First-principles data

Nb5Rh4Zn (space group P4/mmm) | DFT (r2SCAN) | unit-cell volume 156.8 Å³ | number of atoms in the cell 10
NbS2F (space group Amm2) | DFT (PBEsol) | volume of the unit cell 380.9 Å³ | number of formula units Z 4
RbNaY2O4 (space group P63/mmc) | DFT (r2SCAN) | unit cell volume 246.2 Å³ | number of formula units Z 2
lead thiosilicate (Pb2SiS4) (space group P21/m) | SevenNet-l3i5 (machine-learned potential) | unit cell volume 366.9 Å³ | number of atoms in the cell 14
GeSi3 (space group P3m1) | DFT (PBE) | conventional cell volume 84.61 Å³ | number of formula units Z 1
FeF5 (space group I4/m) | r2SCAN+U | cell volume 156.5 Å³ | number of atoms in the cell 12 | volume per atom 13.04 Å³
MgMn6In2Ga2Sn2 (space group P6/mmm) | DFT (r2SCAN) | volume of the unit cell 231.7 Å³ | number of formula units Z 1
NiCrF5 (space group C2/c) | hybrid DFT (HSE06) | volume of the unit cell (Z = 4) 349.4 Å³
MoO3·H2O (space group P21) | r2SCAN+D4 | cell volume 142.0 Å³ | number of atoms in the cell 14 | volume per atom 10.14 Å³
Pt2RhCu3 (space group P4/mmm) | MACE-MPA-0 (machine-learned potential) | unit-cell volume (Z = 1) 82.07 Å³
Y2RhGe (space group Amm2) | r2SCAN+rVV10 | volume of the unit cell 175.7 Å³ | number of atoms in the cell 8
CsCo2NbS6 (space group C2) | DFT (r2SCAN) | unit cell volume 485.2 Å³ | number of atoms in the cell 20 | volume per atom 24.26 Å³
Pd3Au3In2 (space group Pmmm) | DFT (r2SCAN) | cell volume V 136.6 Å³ | number of formula units Z 1
orthorhombic silicon(IV) selenide (space group Ibam) | revPBE+D3 | unit cell volume 305.5 Å³ | number of formula units Z 4
Ba2CrNbO6 (space group Fm-3m) | PET-OMat-S (machine-learned potential) (remark: not the ground state) | conventional cell volume 546.6 Å³ | number of formula units Z 4
Ag2SiTe3 (space group Cm) | DFT (PBEsol) | cell volume V 710.5 Å³ | number of formula units Z 4
Ba2RuSnO6 (space group Fm-3m) | DFT (PBE) | cell volume 563.2 Å³ | number of formula units Z 4
inverse perovskite barium lithium fluoride | PBE+D3 | conventional cell volume 64.83 Å³ | number of atoms in the cell 5
In3AlAs4 (space group P-4m2) | DFT (PBEsol) | cell volume V 214.1 Å³ | number of atoms in the cell 8
h-BN-type magnesium monoxide | DFT (r2SCAN) | unit-cell volume 44.00 Å³ | number of formula units Z 2
Pr2MnIr5B2 (space group P4/mbm) | DFT (PBE) | volume of the conventional unit cell 310.8 Å³ | number of atoms in the cell 20
HfCu3 (space group Pmmn) | DFT (r2SCAN) | conventional cell volume (Z = 2) 111.0 Å³
CdGePBi (space group I212121) | hybrid DFT (HSE06) | volume of the conventional unit cell 446.5 Å³ | number of formula units Z 4
W2S3Se (space group R3m) | GFN1-xTB (tight binding) | unit cell volume (hexagonal axes, 18 atoms) 310.9 Å³